Computed values

- ScBiO₃ (space group C2/c, No. 15), Sc on the Bi site (Sc_Bi), in the growth environment that most promotes this defect: r2SCAN with HSE06 band edges (remark: further charges may be stable) energy of formation for net charge 0 with the electron chemical potential at the VBM 1.25 eV, energy of formation for net charge -1 with the electron chemical potential at the VBM 4.95 eV, energy of formation for net charge -2 with the electron chemical potential at the VBM 8.31 eV
- C₁₀H₁₀Cl₂CdN₆O₂ (space group P1̄, No. 2), -1.2% (001) biaxial strain: HSE06+D3 calculated min. direct gap 3.925 eV
- tetragonal Na3SbS4 (space group P-421c): r2SCAN meta-GGA average on-site force constant of Na 24 N/m, average on-site force constant of Sb 317 N/m, average on-site force constant of S 104 N/m
- Ca₂Ge (100)/RuSb₂ (110) heterostructure: r2SCAN+rVV10 with HSE06 band edges hole barrier from Ca₂Ge into RuSb₂ 0.378 eV, electron barrier from RuSb₂ into Ca₂Ge 0.551 eV
- PtRbO₆I (space group P312, No. 149), -0.8% (112̄0) biaxial strain: N12-SX calculated band-gap energy 3.92 eV
- C₁₄H₄Br₁₀ (space group P1̄, No. 2): r2SCAN+rVV10 energy above hull (E_hull) 210 meV atom⁻¹, atomization energy per atom 4.58 eV/atom, crystallographic density D_x 3.39 g/cm^3
- Ga₃PdRh₂La₂ (space group Amm2, No. 38): EV93 electronic DOS in a window of about ±0.2 eV centered on the Fermi energy 0.713 states/eV per atom
- PdNi₂Hf₂ (001) (space group I4/mmm, No. 139), ISPIN = 1: r2SCAN meta-GGA surface energy per unit area 1.89 J/m^2
- InPd₅Ca₆ (space group Immm, No. 71): r2SCAN meta-GGA formation enthalpy -0.61 eV/atom
- SnRhNb (space group F4̄3m, No. 216): HSE06 + SOC S (undoped, τ ∝ 1/DOS, 900 K) -675 uV/K
- Pd7ZnP2Te2 (space group I4/mmm): r2SCAN meta-GGA modulus of rigidity 41.0 GPa, elastic modulus (E) 111 GPa, ν 0.35, crystallographic density D_x 8.64 g/cm^3, bulk modulus 121 GPa, universal elastic anisotropy index 0.77
- Pt₃Al/a-SiO₂ gate stack: r2SCAN with HSE06 band edges (remark: a learned potential made the glass; doubtful) E_F − E_v at the interface 4.389 eV
- MnRh3 (space group Pmmn): r2SCAN meta-GGA ρ × λ (worst axis) 26.3 ×10⁻¹⁶ Ω m²
- Cd₂Ni₃Cu₃ (space group Pmmm, No. 47): DFT (PBEsol) electronic DOS in a window of about ±0.2 eV centered on the Fermi energy 0.511 states/eV per atom, VRH shear modulus G 59.51 GPa, Young's modulus E in the Hill approximation 158.3 GPa, ν (Hill average) 0.331, speed of sound (longitudinal, polycrystalline) 4.937 km s⁻¹, aggregate shear-wave velocity V_S 2.484 km s⁻¹
- AlFe₇ (space group Im3̄m, No. 229): r2SCAN meta-GGA modulus of rigidity 88 GPa, elastic modulus (E) 225 GPa
- Ca₃LiSbO₆ (space group R3̄c, No. 167): r2SCAN meta-GGA r2SCAN-calculated gap in the absence of spin-orbit effects 4.46 eV